Formula; Symmetry; Theory; Result
monoclinic Cu2SiS3; Cc; PBEsol+D3(BJ); unit-cell volume (Z = 4) 404.1 Å³
Fe3Mn; P4/mmm, no. 123; PBEsol; unit-cell volume (Z = 1) 43.03 Å³
magnesium metaborate (MgB2O4); Pbcn, no. 60; r²SCAN+rVV10; "unit-cell volume (28 atoms) 267.4 Å³; volume per atom 9.550 Å³"
La3ONS2; C2/m; r2SCAN; "unit-cell volume 647.9 Å³; number of atoms in the cell 28"
MnO2Pd; P4/mmm, no. 123; CHGNet 0.3.0 (machine-learned potential); unit-cell volume (Z = 1) 45.22 Å³
SrCaAuSb; I-4m2; PET-OMAD-S (machine-learned potential); "unit-cell volume 217.4 Å³; number of formula units Z 2"
HgLi2S2Se2Si; Fmm2, no. 42; HISS+SOC; "unit-cell volume 700.2 Å³; number of formula units Z 4; volume per atom 21.88 Å³"
Ti4Ta7Mn; P4/mmm; PBEsol; unit-cell volume (12 atoms) 199.2 Å³
WC-type molybdenum phosphide; -; PBE; unit-cell volume (2 atoms) 29.11 Å³
zinc-blende aluminum nitride; -; PBEsol; "unit-cell volume (Z = 4) 83.82 Å³; volume per atom 10.48 Å³"
FeIn2RuSc2; Amm2, no. 38; LDA; unit-cell volume (Z = 2) 201.5 Å³
NbCo; Pm-3m; r2SCAN; "unit-cell volume (Z = 1) 29.52 Å³; volume per atom 14.76 Å³"